Simulation summary

| formula | symmetry | system | experimental value | method | remark | energy of formation [eV per atom] |
|---|---|---|---|---|---|---|
| intermetallic Mg<sub>6</sub>Ga<sub>12</sub>Sn | No. 148 | - | - | r2SCAN | - | -0.01 |
| La2MnAlSe6 | Fm-3m | - | - | AM05 | doubtful: it includes the strain energy of another functional's geometry | -1.02 |
| intermetallic Ta<sub>2</sub>W<sub>3</sub>Mo<sub>2</sub> | No. 166 | - | - | HSE06 | doubtful: it includes the strain energy of another functional's geometry | -0.14 |
| Mn2MoN | R-3m | - | - | N12 | not the ground state | -0.09 |
| intermetallic NiAu<sub>4</sub>Zn<sub>5</sub> | No. 123 | - | - | r2SCAN | - | -0.22 |
| monoclinic WO<sub>2</sub> | - | spin-paired calculation | WO2 (P21/c): formation enthalpy = -589.5 kJ/mol, or -2.037 eV/atom (298.15 K) | r2SCAN | - | -1.90 |
| intermetallic Ba<sub>4</sub>Sr<sub>5</sub>Ca<sub>2</sub> | No. 12 | - | - | r2SCAN | - | 0.04 |
| orthorhombic CaZrO<sub>3</sub> | - | - | formation enthalpy = -1766.9 kJ/mol (perovskite, 298.15 K) | revPBE | - | -3.13 |
| barium strontium antimonide Ba<sub>2</sub>Sr<sub>2</sub>Sb<sub>3</sub> | No. 12 | - | - | r²SCAN+rVV10 | - | -1.23 |
| sodium thallium indium bromide Na<sub>2</sub>TlInBr<sub>4</sub> | No. 74 | - | - | HSE06 | - | -1.29 |
| calcium zinc molybdenum oxide Ca<sub>5</sub>Zn<sub>7</sub>Mo<sub>6</sub>O<sub>30</sub> | No. 1 | - | - | r2SCAN | - | -2.30 |
| scandium zirconium ruthenium silicide Sc<sub>2</sub>ZrRu<sub>3</sub>Si<sub>3</sub> | No. 38 | - | - | r2SCAN | - | -0.99 |
| Si<sub>5</sub>C<sub>3</sub>Ge<sub>2</sub> | No. 119 | - | - | PET-OMat-S (machine-learned potential) | - | 0.19 |
| silver bismuth telluride AgBiTe<sub>2</sub> | No. 166 | - | - | r2SCAN | - | -0.18 |
| intermetallic NbIrAuZn | No. 99 | - | - | r2SCAN | - | -0.38 |
| NiAsS | Pmn21 | - | - | HSE06 | doubtful: it includes the strain energy of another functional's geometry | -0.35 |
| V<sub>3</sub>Si<sub>2</sub>O<sub>8</sub> | No. 14 | - | - | r²SCAN+rVV10 | - | -2.77 |
| chromium nitride Cr<sub>3</sub>N<sub>2</sub> | No. 167 | - | - | SevenNet-0 (machine-learned potential) | - | -0.51 |
| calcium cadmium magnesium silicide CaCdMgSi<sub>2</sub> | No. 119 | - | - | PET-MAD-S 1.6 (machine-learned potential) | - | -0.30 |
| intermetallic Pd<sub>2</sub>CdAuZn | No. 63 | - | - | PBEsol | - | -0.42 |
| intermetallic Cs<sub>3</sub>AgAu<sub>3</sub> | No. 63 | - | - | r²SCAN+rVV10 | - | -0.24 |
| intermetallic Y<sub>5</sub>Al | No. 12 | - | - | r2SCAN | - | -0.12 |
| Rb2GdGaSi4O12 | C2/c | - | - | r2SCAN | - | -2.94 |
| intermetallic BaLa<sub>2</sub>Ir | No. 160 | - | - | MACE-MPA-0 (machine-learned potential) | - | -0.47 |
| MgMo<sub>x</sub>Cr<sub>1−x</sub>O<sub>4</sub> (x = 0.5) | No. 12 | randomly mixed alloy | - | r2SCAN | - | -2.37 |
| CaMgCoNi3 | R3m | - | - | PBEsol | - | -0.10 |
| ZnGeAsP | No. 24 | - | - | HSE06+D3 | - | -0.21 |
| Al<sub>4</sub>GeC<sub>4</sub> | No. 58 | - | - | r2SCAN | - | -0.04 |
| dysprosium zirconium oxide Dy<sub>4</sub>Zr<sub>3</sub>O<sub>12</sub> | No. 2 | - | - | r2SCAN | - | -3.87 |
| rock salt InTe | - | - | InTe (I4/mcm): formation enthalpy = -0.373 eV/atom (298 K) | r2SCAN | - | -0.39 |
| NbAu4Zn3 | P4/mmm | - | - | r2SCAN | - | -0.21 |
| intermetallic LaNiIn | No. 189 | - | - | MACE-MPA-0 (machine-learned potential) | - | -0.48 |